| Crystal | Space group | Theory | Magnetic moment [μB/atom] |
|---|---|---|---|
| Heusler Co2MnSb | Fm-3m | DFT-r2SCAN | 1.50 |